Calculated properties

r2SCAN run on BaAu2Zn3 [C2/m, no. 12], interstitial C (C_i) finished: interstitial carbon binding energy = -2.71 eV, volume occupied by a single inserted C atom = 4.3 Å3, M_tot(host cell + one C atom) − M_tot(host cell) = 0.00 μB
r2SCAN run on CrB-type ScSi, interstitial C (C_i) finished: interstitial carbon binding energy = -1.12 eV, volume occupied by a single inserted C atom = 4.9 Å3, M_tot(host cell + one C atom) − M_tot(host cell) = 0.00 μB